NaSrMgAg in P4/nmm by PBEsol => total spin moment 0.00 μB/formula unit